DFT results

| formula | space group | system | theory | remark | result | expt. |
|---|---|---|---|---|---|---|
| (001)-oriented BiTlF4 surface | P2_1/m, #11 | - | DFT (r2SCAN) | - | surface ionization energy 6.38 eV | - |
| Al2Co2Si | P-3m1, #164 | - | DFT (r2SCAN) | - | states at the Fermi level 0.59 per eV per atom | - |
| In2AsP | Imma, #74 | - | DFT (PBEsol) | - | energy of formation -0.05 eV per atom | - |
| Sr2Ra2Sb2O | I4/mmm, #139 | - | r2SCAN+rVV10 | - | distance to the next valence band 0.00 eV | - |
| CuAu-ordered Ga2AsP | P-4m2 | - | GFN1-xTB (tight binding) | - | volume 23.2 Å³ per atom | - |
| MgKSb | P6_3/mmc, #194 | - | PBEsol on HSE06 bands + spin-orbit coupling | doubtful | electron mobility at 300 K (mean over directions) 470.0 cm²/(V s); electron mobility at 300 K (in the basal plane) 537.7 cm²/(V s); electron mobility at 300 K (along c) 334.6 cm²/(V s); hole mobility at 300 K (mean over directions) 99.14 cm²/(V s); hole mobility at 300 K (in the basal plane) 139.9 cm²/(V s); hole mobility at 300 K (along c) 17.68 cm²/(V s) | - |
| Ta3LaO9 | C2/m, #12 | Ti(Ta), 4i site at (0.42, 0, 0.26), under the growth conditions most favorable for the defect | r2SCAN with HSE06 band edges | - | formation energy with Fermi level at valence band top (charge -1) 2.81 eV; formation energy with Fermi level at valence band top (charge -2) 6.84 eV | - |
| CuAgRhY3Mg3 | P-6, #174 | - | hybrid DFT (HSE06) | - | computed band gap 0.00 eV | - |
| Ga3Pd4Y2 | Cmce, #64 | - | DFT (r2SCAN) | - | resistivity times mean free path along worst axis 17.6 ×10⁻¹⁶ Ω m² | - |
| Cu3RuY4 | P4/mmm, #123 | V(Ru)⁰, in the ruthenium-rich limit | DFT (r2SCAN) | - | defect formation energy 1.15 eV | - |
| Fm-3m LaS(100) on Fm-3m VN(100) | - | - | r2SCAN+rVV10 | - | work of separation 1.51 J/m²; shortest distance across 2.54 Å; contact potential -1.73 eV | - |
| hexagonal GaS | - | under +2.25% shear between [1-100] and [11-20] | PBE0-1/3 | - | computed band gap 3.61 eV | unstrained GaS (P63/mmc): band gap 2.5 eV |
| titanium nitride (100) on barium zirconate (100), fit 2 | - | - | r2SCAN+rVV10 | - | shortest distance across 2.19 Å; interface dipole 0.679 eV | - |
| SnAs2O4 | P2_1/c, #14 | - | r2SCAN shifted to the HSE06 gap | - | refractive index at 589 nm (at 44° from c) 2.08; refractive index at 589 nm (along b) 2.12; refractive index at 589 nm (at 22° from a) 2.15 | - |
| ZnK4P2 | R-3m, #166 | conduction electrons | HSE06 + spin-orbit coupling | - | Seebeck coefficient at 600 K (doping 1e+18 per cm³) -424 μV/K; Seebeck coefficient at 600 K (doping 1e+19 per cm³) -232 μV/K; Seebeck coefficient at 600 K (doping 1e+20 per cm³) -81 μV/K | - |
| amorphous Si61N23C11O5 at 2.734 g/cm³ | - | - | r2SCAN+rVV10 | a learned potential made the glass | Young's modulus 184.814 GPa; mean bond length 1.981 Å; formation energy -0.442 eV/atom; pressure -0.163 GPa | - |
| (010)-oriented AuScCaTe3 surface | P2_1/m, #11 | 10.3 Å slab | HISS | - | surface ionization energy 5.02 eV | - |
| NiRuMo2Si2 | F-43m, #216 | - | DFT (PBEsol) | - | net moment 0.13 μB per atom | - |
| SnZr4Se6Te4 | P3m1, #156 | - | hybrid DFT (HSE06) | - | computed band gap 0.00 eV | - |
| PbKCsO3 | C2/c, #15 | - | DFT (r2SCAN) | - | hole mass (along c) 1.1 m_e; hole mass (normal to the bc plane) 33 m_e; hole mass (along b) 39 m_e | - |
| InAgAu | - | slab model of the (001) surface, ~9 Å thick, outermost Au replaced by Cu | mBEEF | doubtful | density of states within about 0.2 eV of the Fermi level 0.307 states/eV per atom | - |
| Ge2SiAs3 | C2/m | at 600 K | r2SCAN+rVV10 | - | lattice thermal conductivity (a) 2.7 W/(m K); lattice thermal conductivity (b) 16 W/(m K); lattice thermal conductivity (c) 3.6 W/(m K) | - |
| Cd5B3O9F | Cm, #8 | conduction electrons | HSE06 + spin-orbit coupling | - | Seebeck coefficient at 600 K (doping 1e+18 per cm³) -465 μV/K; Seebeck coefficient at 600 K (doping 1e+19 per cm³) -270 μV/K; Seebeck coefficient at 600 K (doping 1e+20 per cm³) -104 μV/K | - |
| AuYBaS3 | Cmcm, #63 | V(S), 8f site at (0, 0.37, 0.55) | hybrid DFT (HSE06) | further charges may be stable; By its imaginary polar vibration the perfect crystal would distort at 0 K, and these numbers are for the undistorted form | transition level above valence band (+2/0) 0.74 eV; transition level below conduction band (+2/0) 1.74 eV | - |